DFT results

Crystal	Space group	Functional	Unit cell volume (168 atoms) [Å³]
cubic Ba3Zn5Sc2O11	F-43m, #216	DFT-r2SCAN	2332